DFT results

compound  symmetry  case  functional  remark  result
trigonal In4N3P  P3m1  -  DFT (PBEsol)  -  formation energy 0.07 eV/atom
hexagonal Zr2RuAl3  P63/mmc  -  DFT (r2SCAN)  -  interband ε2 (3 eV) 15; interband ε2 (5 eV) 9.5
monoclinic Ca2Pd2Sn3  C2/m  -  DFT (r2SCAN)  -  colour CIELAB (L*) 79; colour CIELAB (a*) 2; colour CIELAB (b*) 2; colour CIELAB (C*) 3
orthorhombic UVSe3  Pnma  -  DFT (r2SCAN)  -  nearest neighbours (V–Se) 2.57 Å; nearest neighbours (U–Se) 2.82 Å
monoclinic Fe6PtPd  C2/m  ordered C2/m structure  hybrid DFT (HSE06)  -  calculated band gap 0.00 eV
zircon-type HfSiO4  -  Va(O)-mediated N(O) diffusion, charge state -1  RPA+ on HSE06's orbitals  At the highest saddle the closed shell isn't the lowest electronic state; this method missed its lab check  migration barrier (along [0 1 0]) 4.11 eV
cubic Y2MgSe4  Fd-3m  electron carriers  HSE06+SOC  -  highest power factor over relaxation time (with a coefficient of at least 100 microvolt per K, 900 K) 12 ×10¹⁰ W/(m K² s)
orthorhombic CsTcF5  Imma  -  DFT (r2SCAN)  -  volume 20.0 Å³/atom